Simulation summary

- Ni3PtSi4 (Pm): PET-OMat-S (machine-learned potential) formation enthalpy -0.5 eV atom⁻¹
- In2GaAlP4 (Pc): DFT (r2SCAN) formation enthalpy -0.5 eV atom⁻¹
- PtDySi (Pnma): DFT (r2SCAN) formation enthalpy -1.3 eV atom⁻¹
- Cu2TiO3 (C2/m): hybrid DFT (HSE06) formation enthalpy -1.8 eV atom⁻¹
- Be2Cu2ZrSi (Cmmm): DFT (r2SCAN) formation enthalpy -0.3 eV atom⁻¹
- Sn2OI2 (C2/m): r2SCAN+rVV10 formation enthalpy -0.8 eV atom⁻¹
- Ge2BiGaTe5 (P3m1): PET-MAD-S 1.6 (machine-learned potential) (remark: doubtful: it includes the strain energy of another functional's geometry) formation enthalpy -0.1 eV atom⁻¹
- NiGe3P4 (P-43m): r2SCAN+rVV10 formation enthalpy -0.2 eV atom⁻¹
- B20 CoGe: DFT (LDA) formation enthalpy -0.2 eV atom⁻¹
- TiF4 (I4/mmm): r2SCAN+U formation enthalpy -3.5 eV atom⁻¹ [observed: TiF4 (Pnma): formation enthalpy = -392 kcal/mol]
- AlHoPrLi (F-43m): DFT (r2SCAN) formation enthalpy -0.2 eV atom⁻¹
- AlTa4C5 (I4/m): DFT-PBE formation enthalpy -0.4 eV atom⁻¹
- PdFeF5 (C2/c): r2SCAN+U formation enthalpy -2.1 eV atom⁻¹
- PbPdPo (P213): r2SCAN+rVV10 formation enthalpy -0.3 eV atom⁻¹
- Sr3PO4N (C2/m): DFT (r2SCAN) formation enthalpy -2.7 eV atom⁻¹
- EuKS2 (R-3m): r2SCAN+rVV10 formation enthalpy -1.9 eV atom⁻¹